First-principles data

MACE-MPA-0 (machine-learned potential) run on CoNi4Si10 (space group I4/m) finished: unit cell volume (30 atoms) = 399.3 Å³
r2SCAN run on CeNi2Al5 (space group Immm) finished: cell volume (16 atoms) = 266.2 Å³
HSE06 run on MgZn2Ge3 (space group Cmmm) finished: cell volume (Z = 2) = 214.3 Å³
r2SCAN run on Fe3Ge (space group Pm-3m) finished: unit cell volume = 49.23 Å³, number of atoms in the cell = 4
PBE run on RuNiSi4 (space group P4/mmm) finished: cell volume V = 85.54 Å³, number of formula units Z = 1, volume per atom = 14.26 Å³
PBEsol run on Hf4In (space group Immm) finished: conventional cell volume (Z = 2) = 215.5 Å³
LDA run on TaNbBi2 (space group Imm2) finished: unit-cell volume = 177.8 Å³, number of formula units Z = 2, volume per atom = 22.22 Å³
r2SCAN run on Pd2CuGa (space group P4/mmm) finished: unit cell volume (4 atoms) = 54.99 Å³, volume per atom = 13.75 Å³
r2SCAN run on ThOSe (space group P4/nmm) finished: volume of the unit cell (Z = 2) = 115.3 Å³
r2SCAN run on Ti2RhPtCu2Al2 (space group P-4m2) finished: unit-cell volume = 112.4 Å³, number of atoms in the cell = 8
r2SCAN run on LaBr3 (space group P6_3/mmc) finished: unit cell volume = 234.7 Å³, number of atoms in the cell = 8
r2SCAN run on V5Pt (space group C2/m) finished: volume of the conventional unit cell (12 atoms) = 161.3 Å³
r2SCAN run on HfTaRu2 (space group P4/mmm) finished: unit cell volume = 65.04 Å³, number of atoms in the cell = 4
PBEsol run on In4BiSb3 (space group P-43m) finished: conventional cell volume = 283.7 Å³, number of atoms in the cell = 8
optB86b-vdW run on Hf3Si2 (space group P4/mbm) finished: volume of the conventional unit cell = 178.4 Å³, number of formula units Z = 2, volume per atom = 17.84 Å³
PBE run on Cs2CdCl4 (space group Fd-3m) finished: cell volume (Z = 8) = 2285 Å³, volume per atom = 40.80 Å³